By experiment, one obtains for Pa (tetragonal, I4/mmm, 2 atoms per cell) a volume of the unit cell of 50.42 Å³.